DFT results

r2SCAN predicts that Zr3O (R-3c, no. 167) has an electrical resistivity due to phonon scattering at 300 K in the direction of highest conductivity (r²SCAN plus any spin-orbit coupling correction) of 35.84 μΩ-cm.